DFT results

| formula | symmetry | functional | remark | magnetic moment per formula unit [μB] |
|---|---|---|---|---|
| Na2PdPtCuAg | P-1 | r2SCAN | - | 0.00 |
| B2 MnNi | Pm-3m, #221 | RPBE | - | 4.39 |
| CsNiSn3O8 | Cm | PBE+U | another spin order may be lower | 1.00 |
| In2CdSe4 | R-3m, #166 | HSE06+D3 | - | 0.00 |